Crystal  Symmetry  Functional  Distance to the next valence band [eV]
Pr$_2$WN$_4$  Fddd  DFT (r2SCAN)  0.00
Rb$_2$PdSe$_{16}$  P$\bar{4}$b2  r²SCAN+rVV10  0.00